First-principles data

Q: What does rVV10 give for monoclinic Pb$_2$SrO$_2$F$_2$ (space group C2/m, monoclinic)?
A: The lowest ω$_{opt}$(Γ) (< 0 if imaginary) is 35.27 cm^-1.